Calculated properties

- LaCuAl3 (I4mm): r2SCAN shortest Cu–Al bond length 2.44 Å, shortest La–Al bond length 3.19 Å
- (10-1) CuCo(PO4)2 surface (P2_1/m), 3 O termination above Co, from the bulk band edges: r2SCAN E_vac − E_CBM 8.01 eV
- Ru3GaGe2 (P2_12_12_1): r2SCAN V/N 14.1 Å3/atom
- MgMn2Br6 (C2/m): r²SCAN + SOC MAE density 0.051 MJ/m³, E_MAE 0.038 meV per magnetic atom
- LaAu5Zn (I-4m2): r2SCAN 3d-projected electron count per Zn site in the occupied bands 10, band center ε_3d − E_F of occupied Zn states -7.45 eV
- BaAl4Se7 (Pc): r²SCAN+rVV10 shortest Al–Se bond length 2.34 Å, shortest Ba–Se bond length 3.42 Å
- GaAl2As2Sb (I-4m2), uniaxial strain ε = +0.75% along [100]: PBEsol minimum optical phonon frequency ω_min at the Γ point (imaginary modes negative) 64.11 cm⁻¹, Tr(κ_L)/3 at 300 K 27.72 W m-1 K-1, κ_ph(300 K) perpendicular to the c axis 30.29 W m-1 K-1, average lattice thermal conductivity of the isotopically pure crystal at 300 K 28.10 W m-1 K-1
- Sr2FeTiO6 (P4/mmm): r²SCAN+U C11 315 GPa, C12 106 GPa, C13 108 GPa, C33 306 GPa, C44 116 GPa, C66 116 GPa